First-principles data

ZrO2 (zirconium oxide) (P42/nmc), Cu_Zr center
functional: DD-RSH-CAM
remark: further charges may be stable
(+3/-2) thermodynamic transition level above the valence band edge: 1.90 eV
(+3/-2) thermodynamic transition level below the conduction band edge: 4.76 eV
(-2/-3) thermodynamic transition level above the valence band edge: 5.15 eV
(-2/-3) thermodynamic transition level below the conduction band edge: 1.51 eV

Be2SeS (I-42d), Li_Be center
functional: r2SCAN with HSE06 band edges
remark: further charges may be stable
(0/-1) thermodynamic transition level above the valence band edge: 0.67 eV
(0/-1) thermodynamic transition level below the conduction band edge: 3.02 eV

kieserite (MgSO4·H2O), N_O center, 8f site at (0.2, 0.48, 0.85)
functional: r2SCAN with HSE06 band edges
remark: further charges may be stable
(0/-1) thermodynamic transition level above the valence band edge: 2.58 eV
(0/-1) thermodynamic transition level below the conduction band edge: 5.09 eV

Ir3Si5 (iridium silicide) (P21/c), Al_Si center, atomic position 4e: 0.14, 0.11, 0.89
functional: HSE06 hybrid DFT
(0/-1) thermodynamic transition level above the valence band edge: 0.01 eV
(0/-1) thermodynamic transition level below the conduction band edge: 1.49 eV

Mg3(BO3)2 (Pnnm), Li_Mg center, Wyckoff site 2a, x = 0, y = 0, z = 0
functional: DD-RSH-CAM
remark: further charges may be stable
(0/-1) thermodynamic transition level above the valence band edge: 2.78 eV
(0/-1) thermodynamic transition level below the conduction band edge: 6.92 eV

KBH4 (P42/nmc), Dy_K center
functional: HSE06 hybrid DFT
remark: 4f levels left out
(+2/+1) thermodynamic transition level above the valence band edge: 4.81 eV
(+2/+1) thermodynamic transition level below the conduction band edge: 2.60 eV
(+1/0) thermodynamic transition level above the valence band edge: 6.07 eV
(+1/0) thermodynamic transition level below the conduction band edge: 1.33 eV
(0/-1) thermodynamic transition level above the valence band edge: 7.31 eV
(0/-1) thermodynamic transition level below the conduction band edge: 0.09 eV

titanite-type CaAlSiO4F, S_F center
functional: HSE06 hybrid DFT
remark: further charges may be stable
(+3/+1) thermodynamic transition level above the valence band edge: 1.80 eV
(+3/+1) thermodynamic transition level below the conduction band edge: 5.47 eV
(+1/0) thermodynamic transition level above the valence band edge: 2.78 eV
(+1/0) thermodynamic transition level below the conduction band edge: 4.49 eV
(0/-1) thermodynamic transition level above the valence band edge: 2.81 eV
(0/-1) thermodynamic transition level below the conduction band edge: 4.46 eV

RbTiO(PO4) (Pna21), Rb vacancy, site 4a at 0.11 0.19 0
functional: r2SCAN with HSE06 band edges
remark: further charges may be stable
(+1/-1) thermodynamic transition level above the valence band edge: 1.15 eV
(+1/-1) thermodynamic transition level below the conduction band edge: 3.64 eV

CaSn2F6 (calcium tin fluoride) (P-1), Li_Ca center
functional: r2SCAN+rVV10 with HSE06 band edges
(0/-1) thermodynamic transition level above the valence band edge: 1.30 eV
(0/-1) thermodynamic transition level below the conduction band edge: 3.00 eV

MgGa4O7 (magnesium gallium oxide) (C2/c), O_i center
functional: r2SCAN with HSE06 band edges
(+2/+1) thermodynamic transition level above the valence band edge: 0.51 eV
(+2/+1) thermodynamic transition level below the conduction band edge: 4.00 eV
(+1/0) thermodynamic transition level above the valence band edge: 1.56 eV
(+1/0) thermodynamic transition level below the conduction band edge: 2.95 eV
(0/-1) thermodynamic transition level above the valence band edge: 2.52 eV
(0/-1) thermodynamic transition level below the conduction band edge: 1.98 eV

KLaTe2 (potassium lanthanum telluride) (R-3m), H_i center
functional: DD-RSH-CAM
(+1/-1) thermodynamic transition level above the valence band edge: 1.33 eV
(+1/-1) thermodynamic transition level below the conduction band edge: 1.22 eV

Mg2SeS (R-3m), Li_Mg center
functional: r2SCAN with HSE06 band edges
remark: further charges may be stable
(0/-1) thermodynamic transition level above the valence band edge: 0.24 eV
(0/-1) thermodynamic transition level below the conduction band edge: 2.66 eV

Hg3CdS4 (mercury cadmium sulfide) (I-42m), In_Cd center
functional: r2SCAN+rVV10 with HSE06 band edges
remark: Its formation energy is below zero at every Fermi level, so either the crystal takes up this defect in bulk, or a competing phase that would limit it isn't listed
(+1/0) thermodynamic transition level above the valence band edge: 0.82 eV
(+1/0) thermodynamic transition level below the conduction band edge: 0.00 eV

BaB2Se4 (Cccm), B on Se's site, site 8l at 0.25 0.89 0
functional: HSE06 hybrid DFT
(+1/0) thermodynamic transition level above the valence band edge: 1.80 eV
(+1/0) thermodynamic transition level below the conduction band edge: 0.74 eV

BaS2 (C2/c), interstitial H
functional: HSE06 hybrid DFT
remark: further charges may be stable
(+1/-1) thermodynamic transition level above the valence band edge: 1.53 eV
(+1/-1) thermodynamic transition level below the conduction band edge: 1.18 eV

TeO2 (Fdd2), O_i center
functional: HSE06 hybrid DFT
remark: further charges may be stable
(0/-2) thermodynamic transition level above the valence band edge: 2.21 eV
(0/-2) thermodynamic transition level below the conduction band edge: 2.19 eV